Calculations on Ba2Pt2Al (Immm) with PBE yield a cell volume of 269.5 Å³ and a number of formula units Z of 2.

With PBEsol, we obtain for BaSnCO (P3m1, no. 156) a cell volume of 81.00 Å³ and a number of atoms in the cell of 4.

With PET-MAD-S 1.6 (machine-learned potential), we obtain for SrAuBi (P-6m2, no. 187) a cell volume (3 atoms) of 90.99 Å³.

Calculations on U2SO3Cl4 (R3m, no. 160) with LDA+U yield a cell volume (hexagonal axes) of 623.9 Å³, a number of formula units Z of 3 and a volume per atom of 20.80 Å³.

Calculations on Sc6Sb5Te (C2/m, no. 12) with PBEsol yield a cell volume (Z = 2) of 586.6 Å³.

With HSE06, we obtain for Ti6MoAl5 (Cmmm, no. 65) a cell volume (Z = 2) of 379.0 Å³.

With LDA, we obtain for Cu2ZrCl6 (R-3, no. 148) a cell volume (hexagonal axes, 27 atoms) of 554.2 Å³ and a volume per atom of 20.53 Å³.

With r²SCANh, we obtain for Hf8Zr12O37S (P1, no. 1) a cell volume (Z = 1) of 696.6 Å³.

With BEEF-vdW, we obtain for Ta2Mo (P4/mmm) a cell volume of 104.4 Å³ and a number of formula units Z of 2.

With GAM, we obtain for Co3Ag2PdSb6 (R-3, no. 148) a cell volume (hexagonal axes) of 735.6 Å³ and a number of formula units Z of 3.

Calculations on Hf4S5Te3 (Pm) with HSE06+D3(BJ) yield a cell volume of 290.9 Å³ and a number of formula units Z of 1.

Calculations on Cu2In4AsPSe4 (C222, no. 21) with r2SCAN yield a cell volume of 610.5 Å³ and a number of atoms in the cell of 24.

Calculations on Y2OSe2 (C2/m, no. 12) with r2SCAN yield a cell volume of 488.2 Å³ and a number of atoms in the cell of 20.

With r2SCAN, we obtain for Sr2MnO3F (P4/nmm, no. 129) a cell volume (Z = 2) of 191.9 Å³ and a volume per atom of 13.71 Å³.

Calculations on TiTa2Co4RuB2 (P4/mbm) with r2SCAN yield a cell volume (20 atoms) of 233.4 Å³ and a volume per atom of 11.67 Å³.

With r2SCAN, we obtain for HfTi3Si4 (Pmmm, no. 47) a cell volume of 121.3 Å³, a number of formula units Z of 1 and a volume per atom of 15.17 Å³.

Calculations on β′-MoO3 with PET-OMAD-S (machine-learned potential) yield a cell volume of 431.7 Å³ and a number of formula units Z of 8.

Calculations on ZrCu2Sn (P6_3/mmc, no. 194) with MACE-MPA-0 (machine-learned potential) yield a cell volume of 136.4 Å³ and a number of formula units Z of 2.

With r²SCAN+U+rVV10, we obtain for CuCoVO4 (Imma, no. 74) a cell volume of 293.2 Å³ and a number of atoms in the cell of 28.

With PET-MAD-S 1.6 (machine-learned potential), we obtain for HfVCN (Pmn21) a cell volume of 87.54 Å³ and a number of atoms in the cell of 8.

With vdW-DF-C09, we obtain for Li2MgNi3H9 (P-3m1) a cell volume of 103.5 Å³, a number of atoms in the cell of 15 and a volume per atom of 6.899 Å³.

Calculations on LiBeAs (P4/nmm, no. 129) with LDA yield a cell volume (6 atoms) of 81.94 Å³ and a volume per atom of 13.66 Å³.

With MACE-MPA-0 (machine-learned potential), we obtain for Pd4CuSn (C2/m) a cell volume of 188.4 Å³ and a number of formula units Z of 2.

With Stillinger-Weber (force field), we obtain for 15R-ZnS (R3m) a cell volume (hexagonal axes) of 592.3 Å³ and a number of atoms in the cell of 30.

Calculations on cubic perovskite CsGeBr3 with r2SCAN yield a cell volume (Z = 1) of 169.2 Å³.

With HSE06, we obtain for Mo5Pt3 (Cmmm, no. 65) a cell volume of 240.7 Å³ and a number of formula units Z of 2.

With LDA, we obtain for AgSbF6 (R-3) (remark: doubtful: it relaxed to a cell whose proportions differ from the given one's by over 8%) a cell volume (hexagonal axes) of 335.0 Å³ and a number of formula units Z of 3.

With PBEsol, we obtain for chalcopyrite CdSnAs2 a cell volume of 448.4 Å³ and a number of formula units Z of 4.

With PBEsol, we obtain for Pd3HgO6 (Cmmm, no. 65) a cell volume (Z = 2) of 231.1 Å³.

With HSE06, we obtain for V6CrMo3Al2 (I4mm) a cell volume of 331.3 Å³ and a number of formula units Z of 2.

Calculations on Ta4V4AlSn3 (P2/m) with PBEsol yield a cell volume (12 atoms) of 198.8 Å³.

Calculations on Ca2HFBr2 (P-4m2, no. 115) with PBEsol (remark: doubtful: it relaxed to a cell whose proportions differ from the given one's by over 8%) yield a cell volume (Z = 1) of 117.5 Å³ and a volume per atom of 19.58 Å³.